1. CaLa5Pt6 [Immm]: r2SCAN meta-GGA electrons per atom (filled shells, La 5d) 2.2, band centre from the Fermi level (filled shells, La 5d) -3.07 eV, electrons per atom (filled shells, La 4f) 0.2, band centre from the Fermi level (filled shells, La 4f) -2.67 eV, electrons per atom (filled shells, Pt 5d) 9.0, band centre from the Fermi level (filled shells, Pt 5d) -3.28 eV
2. Co5Pd2Ni5 [C2/m], -2% biaxial strain in the (010) plane: DFT (PBEsol) volume 11 Å³ per atom
3. Mg3Pd12In [P4/mmm]: r2SCAN meta-GGA electrons per atom (filled shells, Pd 4d) 9.4, band centre from the Fermi level (filled shells, Pd 4d) -2.55 eV, electrons per atom (filled shells, In 5s) 1.1, band centre from the Fermi level (filled shells, In 5s) -5.95 eV, electrons per atom (filled shells, In 5p) 1.9, band centre from the Fermi level (filled shells, In 5p) -3.67 eV
4. Ca3Zn3Sb4 [I-43d], temperature: 300, bands: hse06, carriers: electrons, doping: 19: perturbation theory (r2SCAN) electronic permittivity, as AMSET was given it 19.0
5. Rb3Tl2I5 [C2/m]: r2SCAN+rVV10 electrons per atom (filled shells, Rb 4p) 6.0, band centre from the valence band top (filled shells, Rb 4p) -9.96 eV, electrons per atom (filled shells, Tl 6s) 2.0, band centre from the valence band top (filled shells, Tl 6s) -3.74 eV, electrons per atom (filled shells, Tl 6p) 0.9, electrons per atom (filled shells, I 5p) 5.5
6. SrZnTi2O6 [C2/c]: r2SCAN meta-GGA calculated band gap 3.8 eV
7. LiTlI4 [I-4]: HSE06 hybrid DFT calculated band gap 2.1 eV
8. wolframite-type ScNbO4 [P2/c]: r2SCAN meta-GGA elastic Debye temperature 559.6 K
9. BaBiO(BO3) [C2/m]: r2SCAN meta-GGA distance to the next valence band 0.10 eV
10. Sr4RhO6 [R-3c], (10-11) face, terminated by Sr over 2 O: r2SCAN meta-GGA work function 3.1 eV
11. 4H-SiC channel with a Sc0.5Y0.5O1.09N0.27 dielectric: r2SCAN meta-GGA (remark: a learned potential made the glass) insulator density 4.33 g/cm³, insulator's optical permittivity 4.49
12. C7H11O15S2Sc3 [P-1]: r2SCAN+rVV10 electrons per atom (filled shells, Sc 3d) 1.1, band centre from the valence band top (filled shells, Sc 3d) -2.73 eV, electrons per atom (filled shells, H 1s) 0.4, band centre from the valence band top (filled shells, H 1s) -5.44 eV, electrons per atom (filled shells, C 2p) 2.7, band centre from the valence band top (filled shells, C 2p) -4.42 eV